Calculated properties

Within r2SCAN, Mn3Pd5 (Cmmm) is found to have a mean phonon frequency (Mn) of 175 cm-1 and a mean phonon frequency (Pd) of 137 cm-1. Ba2HfZrN4 (P4mm, No. 99) was studied in r2SCAN, where its mean phonon frequency (Ba) equals 91 cm-1, its mean phonon frequency (Hf) equals 166 cm-1, its mean phonon frequency (Zr) equals 237 cm-1 and its mean phonon frequency (N) equals 428 cm-1. nickel(II) chromate (Cmcm, No. 63) was studied in r2SCAN+U, where its mean phonon frequency (Ni) equals 214 cm-1, its mean phonon frequency (Cr) equals 451 cm-1 and its mean phonon frequency (O) equals 463 cm-1. SrMgH4 (Cmc21) was studied in r2SCAN, where its mean phonon frequency (Sr) equals 110 cm-1, its mean phonon frequency (Mg) equals 254 cm-1 and its mean phonon frequency (H) equals 911 cm-1.